Calculated properties

r²SCAN predicts that CsGd<sub>2</sub>CuTe<sub>4</sub> (space group C2/m) (remark: the magnetic order is undecided) has a net magnetic moment μ of 0.3 μB per atom.